| Compound | Space group | Functional | Mode-averaged phonon linewidth normalized by frequency at 300 K in r2SCAN with a Hubbard U correction [%] |
|---|---|---|---|
| TiTaVO₆ | I4₁md | Boltzmann equation in r²SCAN+U | 4.0 |